compound & symmetry & theory & result \\
\hline
AgCa$_{8}$Ni$_{2}$ & P$\bar{1}$, #2 & DFT-r2SCAN & elastic constant (C24) 0.1 GPa; elastic constant (C25) -0.8 GPa; elastic constant (C26) -2.8 GPa; elastic constant (C34) 2.2 GPa; elastic constant (C35) 5.7 GPa; elastic constant (C36) -3.3 GPa \\
Ca$_{2}$Ir$_{2}$Sn & C2/c, #15 & DFT-r2SCAN & elastic constant (C46) 2.0 GPa \\